DFT results

Calculations on Ti₂Si₂O₇ (space group #12) (+2.25% strain applied along the [010] axis) with LDA yield a density of states within about 0.4 eV of the Fermi level of 0.553 states/eV per atom, a spin polarisation near the Fermi level of 63.22 % and a largest spin moment on one atom of 0.811 μB.
With r2SCAN, we obtain for SrLa2ZrO6 (space group R3) a volume of 16.0 Å³/atom.